Formula & Functional & Energy per unit interface area [J/m²] \\
\hline
YTe on ZnTe(110) & r2SCAN & -0.52 \\
YGa$_{2}$/diamond (111) stack & r2SCAN & 3.20 \\
NbRh$_{3}$/Ge (001) stack & r2SCAN & 0.45 \\
ZrB$_{2}$/BeTe (001) stack & r2SCAN & 1.59 \\
Gd on InAlAs2(001) & r2SCAN & -3.51 \\
MgAu on 4H-SiC(0001) & r2SCAN & 2.13 \\
Ni5Ga3 on O-terminated diamond(111) & r2SCAN & -2.49 \\
TiAl/GaP (001) stack & r2SCAN & 0.366 \\
VP/Ge (001) stack & r2SCAN & 1.54 \\
RhO$_{2}$/BP (001) stack & r2SCAN & -2.74 \\
Ta$_{5}$Si$_{3}$/Si (001) stack, with interfacial O & r2SCAN & 0.79 \\
WB$_{2}$/InAlP$_{2}$ (001) stack & r2SCAN & 1.76 \\
HfN/diamond (001) stack & r2SCAN & 3.76 \\
Rh$_{2}$Si/BP (001) stack & r2SCAN & 1.26 \\
ZrRuSi on GaN(000-1) & r2SCAN & -0.30 \\
RuO2 on InAs(001) & r2SCAN & -0.82 \\